Calculated properties

formula, symmetry, theory, result
zinc-blende ZnS, -, WC, unit cell volume 153.8 Å³; number of atoms in the cell 8
InGdBa2Te5, No. 36, B3LYP, unit-cell volume 1432 Å³; number of atoms in the cell 36
TlMgSbCl6, No. 149, rMS-RPBEl, unit cell volume 302.6 Å³; number of formula units Z 1
Hf2Ta5In, P4/mmm, r²SCAN, conventional cell volume 155.3 Å³; number of formula units Z 1
IrSn3S, C2/c, r2SCAN+rVV10, unit-cell volume (Z = 8) 943.6 Å³
wurtzite indium phosphide, No. 186, MACE-MPA-0 (machine-learned potential), unit cell volume 106.7 Å³; number of formula units Z 2; volume per atom 26.68 Å³
BeCd3Te4, No. 215, HSEsol, unit cell volume (8 atoms) 244.3 Å³
SnGa8Cd15Ag8S32, No. 1, r2SCANh, unit cell volume 1507 Å³; number of atoms in the cell 64; volume per atom 23.55 Å³
PtSSe, No. 8, rev-vdW-DF2, cell volume V 481.9 Å³; number of formula units Z 8
SnSrN2, No. 129, GGA-PBE, unit cell volume 137.0 Å³; number of atoms in the cell 8; volume per atom 17.13 Å³
Pt6IrFe, No. 139, DFT-LDA, unit cell volume (16 atoms) 227.0 Å³
RuTa2, No. 140, GGA-PBEsol, cell volume V (Z = 4) 202.2 Å³; volume per atom 16.85 Å³
CdCa3, No. 221, HISS, cell volume V (4 atoms) 142.8 Å³
rock-salt NaCl, Fm-3m, CHGNet 0.3.0+D3(BJ) (machine-learned potential), unit cell volume 172.6 Å³; number of formula units Z 4
Rb3As5O9, P31m, SevenNet-l3i5 (machine-learned potential), cell volume (17 atoms) 374.7 Å³
MnNb8, No. 139, r²SCAN, volume of the unit cell (Z = 2) 308.8 Å³
NbPtSe2Te2, P3m1, rev-vdW-DF2, cell volume (Z = 1) 147.8 Å³; volume per atom 24.63 Å³
BiInScO2, No. 107, r²SCAN, unit-cell volume 183.1 Å³; number of atoms in the cell 10
Sn6GeSi5, No. 156, GGA-PBEsol, cell volume V 323.9 Å³; number of atoms in the cell 12; volume per atom 26.99 Å³
MgSmBa2N3, No. 4, r2SCAN+rVV10, cell volume V 270.3 Å³; number of formula units Z 2; volume per atom 19.31 Å³
enargite-type copper selenophosphate, -, GGA-PBE, cell volume V (16 atoms) 337.1 Å³
HgZn2Te3, Imm2, r2SCAN+rVV10, unit cell volume 361.2 Å³; number of atoms in the cell 12
W17Ta5GeAs, No. 107, r²SCAN, unit cell volume 795.4 Å³; number of atoms in the cell 48; volume per atom 16.57 Å³
Mo4W5, No. 139, optPBE-vdW, conventional cell volume 290.0 Å³; number of atoms in the cell 18